| compound | symmetry | functional | directionally averaged hole effective mass (harmonic mean) [m₀] |
|---|---|---|---|
| BaSr3Li3AgAs4 | Cm | MS1 | 0.293 |